| compound | symmetry | theory | remark | net moment per formula unit [μB] |
|---|---|---|---|---|
| DyOCl | R-3m | r2SCAN+rVV10 | 4f moments left out | 0.00 |